V5Cr4Al (P4/mmm) | r²SCAN | field gradient Vzz (Al): -1.04 ×10²¹ V/m² | field gradient's asymmetry (Al): 0.00 | quadrupole coupling size (Al): 3.68 MHz | highest NQR line (Al): 1.11 MHz
Cu6SnWSe8 (F-43m) | r²SCAN | bulk over shear modulus: 2.39 | longitudinal sound speed: 3.69 km/s | transverse sound speed: 1.91 km/s | mean sound speed: 2.14 km/s | Debye temperature: 226 K | minimum lattice thermal conductivity: 0.52 W/(m K)
AgIn5Se4S4 (P-42m, #111), at 300 K | r2SCAN+rVV10 | frequency below which heat is carried (50%): 27 cm-1 | frequency below which heat is carried (90%): 71 cm-1
Fe3Co2Ge3 (Cmcm, #63) | r²SCAN | volume: 12.4 Å³ per atom
Sr3Ga3Ge2NbO14 (P321, #150) | an estimate of Ce³⁺'s light (r2SCAN+U ΔSCF and a learned potential's force constants) | estimated Stokes shift of Ce³⁺: 0.42 eV | estimated width of each of Ce³⁺'s two emission bands at 300 K: 262 meV
NaPbSb (P4/nmm, #129) | GGA-PBEsol | lowest optical phonon at the zone centre (negative if imaginary): 29.31 cm⁻¹
Mg5Sb3 (Cm) | r2SCAN+rVV10 | formation energy: -0.35 eV per atom
amorphous hafnium zirconium lanthanum aluminum oxide (Zr/(Hf+Zr+La+Al) = 0.29, La/(Hf+Zr+La+Al) = 0.21, Al/(Hf+Zr+La+Al) = 0.12) | r2SCAN+rVV10 (remark: a learned potential made the glass; this method failed its lab check; its conductivities tend to be low) | Allen-Feldman thermal conductivity at 300 K: 0.814 W/(m K) | thermal diffusivity at 300 K: 0.341 mm²/s
(10-12)-oriented TiTaN2 surface (P63/mmc, #194) | r²SCAN | surface energy: 2.02 J/m²
CaCo2Si3 (Cmcm) | r²SCAN | volume: 14.2 Å³ per atom
LaPdSnGe (Cmcm), 119Sn Mössbauer spectrum | r²SCAN | isomer shift against CaSnO3 or SnO2 (Sn): 1.91 mm/s | quadrupole splitting (Sn): -0.67 mm/s | field gradient Vzz (Sn): 8.02 ×10²¹ V/m² | field gradient's asymmetry (Sn): 0.20
Ba3CeMnS6 (R-3c) | r2SCAN+rVV10 | formation energy: -2.16 eV per atom
Ca3Zn4Sn2 (C2/m, #12) | r²SCAN | width of hyperbolic range: 0.00 eV | mean interband ε2 from 800 to 2500 nm: 25
Sc6RhSe2 (P-62m, #189) | r²SCAN | width of hyperbolic range: 0.00 eV | mean interband ε2 from 800 to 2500 nm: 35
CdHe2HfF6 (Fm-3m, #225) | HSE | formation energy: -2.69 eV per atom
Rb3Sc3TiS8 (R-3m) | r2SCAN + spin-orbit coupling | valence spin splitting: 0.00 meV | valence spin splitting coefficient α: 0.00 eV Å | conduction spin splitting: 0.00 meV | conduction spin splitting coefficient α: 0.00 eV Å